Simulation summary

r²SCAN+rVV10 predicts that CdTe(100) grown on Ba2SnO4(001) has an interfacial work of separation of 0.570 J m-2, a closest atomic contact across the interface of 2.20 Å and an interface dipole barrier of 2.15 eV.